First-principles data

Crystal; Symmetry; Case; Method; Result
P-62m Pd2Si(0001) grown on P6_3mc GaN(0001)A; -; -; r2SCAN+rVV10; "smallest cross-interface atomic separation 1.79 Å; interface dipole potential 1.25 eV"
Pm7AgCl12; R-3; Pm 3d core level, reference: fcc promethium, in space group 225; r²SCAN; "core-electron binding energy shift (ΔCEBE) 1.16 eV; initial-state term of the binding energy shift ΔEB 1.05 eV; final-state contribution to the core-level shift 0.11 eV"
GdLu3S6; P21/m; -; r²SCAN; "Nv at room temperature 2.2e+19 per cm³; energy separation to the next valence band of the same spin 0.32 eV; energy offset to the valence-band maximum of the other spin channel 0.01 eV"
FeZn13; C2/m; (001) surface, ending in half a plane of Zn over Zn and Zn; r²SCAN; work function φ 4.0 eV
KPrF4; Pnma; at 300 kelvin; r²SCAN; "median group velocity vg of the heat carriers in the most thermally resistive direction 1.8 km s⁻¹; median lifetime of heat-carrying phonons along the direction of lowest thermal conductivity 11 ps"
Ag5AuTe4; C2/m; -; HSE; theoretical band gap in the presence of spin-orbit coupling 0.00 eV
Sc5TaIr6; Immm; -; r²SCAN; "small-sphere absorption in water over the 400–700 nm range 16 μm²/μm³; small-sphere absorption in water over the 700–1350 nm range 4.3 μm²/μm³"
MoPd2; Immm; -; SCAN+rVV10; "density of states N(E) averaged over approximately EF ± 0.2 eV 0.647 states/eV per atom; mean Fermi speed 4.803 10⁵ m/s"